Computed values

Calculations on CaC2-type SrC<sub>2</sub> (+2% uniaxial strain along [110]) with DFT (r2SCAN) yield a mean transverse strain of -0.240 %.

Calculations on TiO<sub>2</sub> [P3<sub>2</sub>21, #154] (-0.8% uniaxial strain along [1-100]) with DFT (r2SCAN) yield a mean transverse strain of 0.299 %.

Calculations on Sc<sub>5</sub>Al<sub>2</sub>N<sub>7</sub> [R-3m, #166] (+2% uniaxial strain along [0001]) with DFT (PBE) yield a mean transverse strain of -0.298 %.

With DFT (PBEsol), we obtain for GaN (-1% uniaxial strain along [0001]) (remark: doubtful) a mean transverse strain of 0.203 %.

With DFT (PBEsol), we obtain for AlB2-type HfB<sub>2</sub> [P6/mmm, #191] (-0.8% uniaxial strain along [0001]) a mean transverse strain of 0.156 %.

Calculations on MgZnSe<sub>2</sub> [R-3m, #166] (-3.6% uniaxial strain along [0001]) with DFT (PBEsol) yield a mean transverse strain of 0.873 %.

With PBE+D3(BJ), we obtain for NbSSe [P-6m2] (+1.5% uniaxial strain along [0001]) a mean transverse strain of -0.078 %.

With DFT (PBEsol), we obtain for sphalerite (ZnS) (-0.75% uniaxial strain along [111]) (remark: doubtful) a mean transverse strain of 0.216 %.